Simulation summary

| compound | space group | method | result |
|---|---|---|---|
| WV2Ru5 | Fmm2, #42 | DFT (PBEsol) | average DOS within approximately ±0.2 eV of the Fermi level 0.996 states/eV per atom; GH 104.6 GPa; Young's modulus (Voigt–Reuss–Hill average) 280.4 GPa; Voigt-Reuss-Hill Poisson ratio ν_VRH 0.340; polycrystalline longitudinal sound velocity 5.987 km/s; transverse acoustic velocity vT in polycrystalline form 2.947 km/s |
| Ni5Ga2Sb | I4/mmm | r2SCAN meta-GGA | free-carrier plasma energy without interband screening 3.98 eV; unscreened plasma energy (minimum over polarisation directions) 3.36 eV; lowest volume plasmon energy Ep 17.25 eV; localised surface plasmon Q factor (−ε1/ε2) for 633 nm light 0.47; opaque-surface solar absorptance α_sol 38 %; T_lum (film thickness 10 nm) 34 % |